Calculated properties

Task: estimate the PET-MAD-S 1.6 (machine-learned potential) result for CuGe2P3 (Cc).
Answer: volume of the conventional unit cell 461.5 Å³, number of atoms in the cell 24 and volume per atom 19.23 Å³

Task: estimate the DFT-PBEsol result for Sb2Se5 (Fdd2).
Answer: unit-cell volume (Z = 8) 2149 Å³

Q: What does DFT-PBE give for BiTaO4 (I41/amd)?
A: The volume of the unit cell is 390.2 Å³ and the number of atoms in the cell is 24.

Q: What does DFT-PBE give for PrZr3F15 (R3m)?
A: The volume of the unit cell (hexagonal axes) is 841.9 Å³, the number of formula units Z is 3 and the volume per atom is 14.77 Å³.

Q: What does DFT (LDA) give for 2H-WTe2?
A: The cell volume V (Z = 2) is 145.1 Å³.

Q: What does DFT-r2SCAN give for Na4Hg3F13 (P-1)?
A: The unit cell volume is 295.4 Å³, the number of formula units Z is 1 and the volume per atom is 14.77 Å³.

Q: What does DFT-PBEsol give for VW4Ge3Si7 (Cm)?
A: The cell volume V is 410.2 Å³, the number of atoms in the cell is 30 and the volume per atom is 13.67 Å³.

Q: What does SCAN give for ScAlO3 perovskite (Pnma)?
A: The cell volume is 184.4 Å³, the number of atoms in the cell is 20 and the volume per atom is 9.220 Å³.

Task: estimate the DFT-r2SCAN result for MgY6Ag (P-6m2).
Answer: unit cell volume (Z = 1) 232.1 Å³

Q: What does DFT-PBEsol give for MnFeS3 (P2_1/m)?
A: The conventional cell volume is 141.5 Å³ and the number of formula units Z is 2.

Q: What does DFT-r2SCAN give for YRh3As (I4mm)?
A: The cell volume (Z = 2) is 172.4 Å³.

Q: What does DFT-r2SCAN give for Mg2CdZnO4 (Pm)?
A: The cell volume is 103.2 Å³, the number of formula units Z is 1 and the volume per atom is 12.89 Å³.

Task: estimate the vdW-DF-cx result for Ga3PAs2 (I-4m2).
Answer: conventional cell volume 270.9 Å³ and number of atoms in the cell 12

Task: estimate the DFT-PBEsol result for YNiAg (Cmcm).
Answer: cell volume V 218.0 Å³ and number of formula units Z 4

Q: What does r²SCAN+rVV10 give for CoNbTe2 (P2_1/c)?
A: The unit-cell volume (16 atoms) is 364.8 Å³ and the volume per atom is 22.80 Å³.

Task: estimate the r²SCAN+D3(BJ) result for Sn3Zr2SSe9 (P3m1).
Answer: volume of the unit cell 384.3 Å³ and number of atoms in the cell 15